HfTaB$_4$ [P6/mmm] by r2SCAN meta-GGA -> width of hyperbolic range 0.00 eV, mean interband ε2 from 800 to 2500 nm 25
Ti$_2$PdAu [P4/mmm] by r2SCAN meta-GGA -> width of hyperbolic range 0.00 eV, mean interband ε2 from 800 to 2500 nm 39
Y$_2$Cu$_3$Zn [Fmmm] by r2SCAN meta-GGA -> width of hyperbolic range 0.00 eV, mean interband ε2 from 800 to 2500 nm 40
In$_2$Bi [Fmmm] by r2SCAN+rVV10 -> width of hyperbolic range 0.00 eV, mean interband ε2 from 800 to 2500 nm 51